formula; space group; system; functional; result; measured
Mg-Ti-Ni compound Mg₅Ti₃Ni₂; P4/mmm, #123; -; DFT-PBE; "crystal density 3.46 g/cm3; formation energy ΔEcp relative to the most competing phases 82 meV/atom; atomisation energy per atom 3.38 eV/atom; electronic density of states at the Fermi level N(EF) 0.82 per eV per atom"; -
cubic SrF2; Fm-3m; at 3 GPa; DFT-PBEsol; bulk modulus 87 GPa; SrF2 (fluorite, Fm-3m) at ambient pressure: bulk modulus 70 GPa